Calculated properties

DFT (r2SCAN) run on trigonal CaTa₂Ru₃ (P-3m1) finished: unit cell volume (Z = 1) = 98.46 Å³